Simulation summary

## Zr3Si [I4/mmm]
DFT-r2SCAN results
free-carrier plasma frequency: 4.16 eV
Fermi-surface rms average of v_F: 4.09 ×10⁵ m/s
product of electrical resistivity ρ and carrier mean free path λ: 12.9 ×10⁻¹⁶ Ω m²
ω_p,min: 3.51 eV
maximum plasma energy ħω_p: 4.45 eV
ρλ along the most favorable axis: 11.6 ×10⁻¹⁶ Ω m²